First-principles data

## TaTiMoPd (space group P4mm)
BEEF-vdW results
volume of the conventional unit cell (4 atoms): 66.05 Å³

## VSbO4 (space group I41md)
PBE results
volume of the unit cell (24 atoms): 273.6 Å³
volume per atom: 11.40 Å³

## GaAl4As2Sb3 (space group I-4m2)
HSE06 results
volume of the unit cell (20 atoms): 533.0 Å³
volume per atom: 26.65 Å³

## GeSiO4 (space group P321)
r2SCAN results
conventional cell volume: 200.6 Å³
number of formula units Z: 2

## HfTaAl (space group Ima2)
r²SCAN+D3(BJ)-ATM+SOC results
unit cell volume: 219.4 Å³
number of atoms in the cell: 12

## SrRh2Sn2 (space group Fmmm)
HSE06 results
unit-cell volume (20 atoms): 450.2 Å³

## Ti2WC2 (space group Cm)
PBEsol results
unit-cell volume: 113.8 Å³
number of atoms in the cell: 10

## Na2TlPO4 (space group Imm2)
r2SCAN results
unit-cell volume: 236.5 Å³
number of formula units Z: 2